compound & space group & method & cell volume (Z = 4) [Å³] \\
\hline
rocksalt columbium carbide & Fm$\bar{3}$m, No. 225 & SCAN & 91.10 \\